Calculated properties

DFT (r2SCAN) run on Mo₃C₂ (P3̄m1) finished: magnetic moment = 0.00 μB/atom
mBEEF run on Ni₄Pt₂PdFe (P4̄m2), at 3 GPa finished: magnetic moment = 0.92 μB/atom